First-principles data

With HSE06, we obtain for Al4 As4 Te1 Zn1 (R3m) a volume of the unit cell (hexagonal axes) of 720.1 Å³ and a number of formula units Z of 3. With r2SCAN, we obtain for F1 Mn2 N1 (Cmmm) a volume of the unit cell (Z = 8) of 375.7 Å³. With r2SCAN+D3(BJ), we obtain for Be1 Se1 (P$\bar{3}$m1) a volume of the unit cell (4 atoms) of 73.06 Å³. Calculations on La$_{2}$Hf$_{2}$O$_{7}$ pyrochlore with r2SCANh yield a volume of the unit cell (Z = 8) of 1246 Å³ and a volume per atom of 14.16 Å³. Calculations on ZrHfN2 (P-6m2) with PBE yield a volume of the unit cell of 47.76 Å³ and a number of formula units Z of 1. Calculations on Au1 Sc1 Sn1 (P6$_{3}$/mmc) with PET-MAD-S 1.6 (machine-learned potential) yield a volume of the unit cell (Z = 2) of 124.2 Å³. With r2SCAN+D3(BJ), we obtain for C2H12N12O4 (C2/c) a volume of the unit cell (Z = 4) of 1072 Å³ and a volume per atom of 8.931 Å³. Calculations on S6 Sb1 Sc1 Zn2 (R3) with PBEsol yield a volume of the unit cell (hexagonal axes) of 587.5 Å³, a number of atoms in the cell of 30 and a volume per atom of 19.58 Å³. With TPSS, we obtain for Br4 Ca1 K2 (I4/mmm) a volume of the unit cell of 547.6 Å³ and a number of atoms in the cell of 14. With rev-vdW-DF2, we obtain for Hg2 In2 Sr1 (I4/mmm) a volume of the unit cell (Z = 2) of 281.7 Å³. Calculations on Hf3 Ti1 Zn1 (Cmcm) with PET-MAD-S 1.6 (machine-learned potential) yield a volume of the unit cell of 393.5 Å³ and a number of formula units Z of 4. With r2SCAN, we obtain for C1 La1 Mn2 Si1 (Cmcm) a volume of the unit cell of 320.0 Å³ and a number of formula units Z of 4. With r2SCAN, we obtain for As2 Cs1 Cu1 Ni1 (P4/nmm) a volume of the unit cell (10 atoms) of 235.1 Å³. With HSE06, we obtain for As1 Ge2 Hg2 Sb3 (C2) a volume of the unit cell of 476.9 Å³, a number of formula units Z of 2 and a volume per atom of 29.81 Å³. Calculations on Ni2 Sn1 Y2 (Immm) with MACE-MPA-0 (machine-learned potential) yield a volume of the unit cell (10 atoms) of 201.3 Å³. Calculations on Ba1 Rb1 S4 Ta1 (Pnma) with r2SCAN yield a volume of the unit cell (28 atoms) of 840.3 Å³.